Simulation summary

## CdInGaGeN4 (Pc, no. 7)
r2SCAN results
cell volume V (Z = 2): 211.8 Å³
volume per atom: 13.24 Å³

## BaPb3Al2Nb2O12 (I4mm, no. 107)
r2SCAN results
cell volume V: 495.9 Å³
number of atoms in the cell: 40
volume per atom: 12.40 Å³

## ZrTaAlC (zirconium tantalum aluminum carbide) (P-6m2, no. 187)
PBE results
cell volume V (16 atoms): 251.7 Å³

## MnRhAsBi (P3m1, no. 156)
PBEsol results
cell volume V: 76.72 Å³
number of atoms in the cell: 4

## SrMg3SiN4 (I41/a)
PBE0 results
cell volume V: 1788 Å³
number of atoms in the cell: 144
volume per atom: 12.42 Å³

## NaBiO2 (sodium bismuth oxide) (P4_2mc, no. 105)
r2SCAN+rVV10 results
cell volume V (16 atoms): 241.1 Å³

## Ti-Ni-Pt compound TiNi2Pt (Cmcm, no. 63)
r2SCAN results
cell volume V: 202.7 Å³
number of atoms in the cell: 16

## anorpiment (arsenic trisulfide) (P-1, no. 2)
r2SCAN+rVV10 results
cell volume V: 493.8 Å³
number of formula units Z: 4

## LaRu2Si2 (lanthanum ruthenium silicide) (I4/mmm, no. 139)
PBE results
cell volume V (Z = 2): 180.0 Å³

## Sr2ZrTiO6 (strontium zirconium titanium oxide) (P4mm, no. 99)
MACE-MPA-0+D3(BJ) (machine-learned potential) results
cell volume V: 134.0 Å³
number of formula units Z: 1

## zinc-blende GaAs (F-43m)
r2SCAN results
cell volume V: 182.0 Å³
number of atoms in the cell: 8

## HfZrCr3N5 (Imm2)
PBE results
cell volume V: 205.4 Å³
number of formula units Z: 2